Mn3As in Cmcm, #63 | DFT-r2SCAN | conventional cell volume (16 atoms): 244.6 Å³